Calculated properties

| Compound | Space group | Functional | Result |
|---|---|---|---|
| Cs2NaZrI6 | C2/m | r2SCAN+rVV10 | hole effective mass m_h* at 19° from the (001) normal 1.6 m0; m_h* (∥ b) 2.5 m0 |
| AgSbSe2 | C2/c | r2SCAN+rVV10 | hole effective mass m_h* at 27° from the (001) normal 0.25 m0; m_h* (∥ b) 0.33 m0; [10−1] hole mass 0.48 m0 |